DFT-LDA run on Mg2PbSe2Te (P3m1, no. 156) finished: volume = 23.8 Å³ per atom
r²SCAN+rVV10 run on LaAg2Sb2 (Cmcm) finished: permittivity at 633 nm (ε1) = 2.9, permittivity at 633 nm (ε2) = 17
r2SCAN meta-GGA run on Zn3Au2Y (P6/mmm, no. 191) finished: width of hyperbolic range = 0.00 eV, mean interband ε2 from 800 to 2500 nm = 50
r2SCAN meta-GGA run on ZnRh6V (P4/mmm, no. 123) finished: absorption of a small sphere in water (400 to 700 nm) = 7.0 μm²/μm³, absorption of a small sphere in water (700 to 1350 nm) = 2.2 μm²/μm³
HSE06 hybrid DFT run on (011)-oriented Ba4Si2Te5Se3 surface (P1, no. 1), Ba-terminated, with Te beneath, from the bulk band edges finished: surface electron affinity = 2.17 eV
r²SCAN+U run on FeZn3O4 (Cmcm, no. 63) finished: energy of formation = -1.43 eV per atom
r²SCAN with HSE06 band edges run on Mg6TiO8 (Fm-3m), O vacancy, site 24e at 0.23 0 0 (remark: further charges may be stable) finished: emission width at 300 K (hole capture at charge +1) = 0.71 eV
r²SCAN+rVV10 with HSE06 band edges run on chalcopyrite SnMgSb2, antisite Sb on the Sn sublattice (Sb_Sn) finished: unpaired electrons (charge +1) = 0.00, unpaired electrons (charge 0) = 1
r2SCAN meta-GGA run on GaBiAsO6 (P-31c, no. 163) finished: shear modulus = 88.3 GPa, Young's modulus = 225 GPa, Poisson ratio = 0.28, density = 7.27 g/cm³, hydrostatic bulk modulus = 164 GPa, universal anisotropy index = 0.39
HSE06 hybrid DFT run on LiBaGaN2 (C2/m) finished: theoretical least direct gap = 1.82 eV, theoretical band gap with spin-orbit coupling = 1.82 eV
r2SCAN meta-GGA run on Cd2P2O7 (C2/m, no. 12) finished: lowest optical phonon at the zone centre (negative if imaginary) = 71.36 cm⁻¹
DFT (PBEsol) run on Ni2Ti2SiGe (P21/m, no. 11) finished: volume = 13.1 Å³ per atom
r2SCAN meta-GGA run on Pd2Ir3La (P6/mmm, no. 191) finished: bulk modulus = 206 GPa
r2SCAN meta-GGA run on TiCoRbS3 (P21/m, no. 11) finished: mean electron mass = 1.20 electron masses
r2SCAN meta-GGA run on Ir5Ti (Cmmm, no. 65) finished: colour CIELAB (L*) = 85, colour CIELAB (a*) = 1, colour CIELAB (b*) = 0.00, colour CIELAB (C*) = 1
r2SCAN meta-GGA run on BaPtAl (P-6m2) finished: energy of formation = -0.80 eV per atom
r²SCAN+rVV10 run on (001)-oriented Mg2P2Se6 surface (C2/m, no. 12), terminated by 3 Se, with P beneath, from the bulk band edges finished: surface ionization energy = 6.22 eV
r²SCAN+rVV10 run on Mo2VSe2S4 (P3m1, no. 156) finished: net moment = 0.11 μB per atom
r²SCAN+U+rVV10 run on PtCuCl5 (C2/c, no. 15) finished: colour CIELAB (L*) = 59, colour CIELAB (a*) = -3, colour CIELAB (b*) = 5, colour CIELAB (C*) = 6
PET-OMAD-S (machine-learned potential) run on orthorhombic BaSiO3, +2.4% biaxial strain in the (001) plane finished: volume = 16.4 Å³ per atom
r²SCAN with HSE06 band edges run on Sn2TiO4 (P42/mbc, no. 135), N on the O site (N_O), site 8h at 0.1 0.62 0, in the growth that favours it most (remark: further charges may be stable) finished: formation energy with Fermi level in mid gap = 1.44 eV
HSE06 hybrid DFT run on orthorhombic Si2N2O (Cmc21, no. 36), diffusion of interstitial Be, q=+2 finished: migration barrier (along [0 0 1]) = 1.13 eV
r2SCAN meta-GGA run on Ni4ZrMg (F-43m, no. 216) finished: colour CIELAB (L*) = 78, colour CIELAB (a*) = 6, colour CIELAB (b*) = 1, colour CIELAB (C*) = 6
r2SCAN meta-GGA run on VCoNaSe3 (P21/m, no. 11) finished: plasma frequency = 1.28 eV, rms Fermi velocity = 2.19 ×10⁵ m/s, resistivity times mean free path = 79.7 ×10⁻¹⁶ Ω m², lowest plasma frequency = 0.33 eV, highest plasma frequency = 1.82 eV, resistivity times mean free path along best axis = 41.4 ×10⁻¹⁶ Ω m²
HSE06 hybrid DFT run on Nb3TaN4 (Amm2, no. 38), Bi on the Nb site (Bi_Nb) (site 2 of 3), 1 in 9 finished: theoretical gap between filled and empty levels = 0.128 eV
r2SCAN meta-GGA run on Ta2Zr2Pb4O13 (P1, no. 1) finished: electron density of states mass = 0.40 m_e, effective density of conduction states at 300 K = 6.4e+18 per cm³, distance to the next conduction band = 2.20 eV, hole mass = 3.4 m_e, hole density of states mass = 6.6 m_e, effective density of valence states at 300 K = 4.3e+20 per cm³
r²SCAN with HSE06 band edges run on beta-B2O3 (Cmc21), interstitial H, in the growth that favours it most finished: formation energy with Fermi level at valence band top (charge +1) = -2.48 eV, formation energy with Fermi level at valence band top (charge -1) = 8.12 eV
SevenNet-l3i5 (machine-learned potential) run on CuAg2 (Fmmm, no. 69) finished: volume = 16.0 Å³ per atom
r²SCAN+rVV10 run on Gd2GeBr2 (P-3m1) finished: energy of formation = -1.64 eV per atom
r2SCAN meta-GGA run on AuPtNi (I4mm, no. 107) finished: states at the Fermi level = 0.77 per eV per atom
r2SCAN meta-GGA run on Fe2Sb3Se (Pm) finished: states at the Fermi level per eV per atom of its element (Fe 3d) = 0.72, states at the Fermi level per eV per atom of its element (Sb 5s) = 0.012, states at the Fermi level per eV per atom of its element (Sb 5p) = 0.17, states at the Fermi level per eV per atom of its element (Se 4p) = 0.12
r²SCAN+rVV10 with HSE06 band edges run on BaAl2Te4(100)/WSe2(0001) finished: valence offset (film less substrate) = -0.648 eV, conduction offset (film less substrate) = -0.0520 eV